First-principles data

In3AsS3 in Cm, No. 8 was studied in r²SCAN+SOC (remark: The undoped crystal's own electrons and holes change the coefficient by 10 μV/K or more up to 10¹⁹ per cm³ at 900 K, and the second set's often at heavier doping and lower temperature too. Those values hang on the gap, and on giving electrons and holes the same relaxation time. r2SCAN usually makes a gap too narrow. HSE06 gives these bands a gap of 1.25 eV), where its intrinsic carrier concentration ni at T = 600 K equals 1.8e+16 cm^-3 and its intrinsic carrier concentration ni at T = 900 K equals 4.1e+17 cm^-3.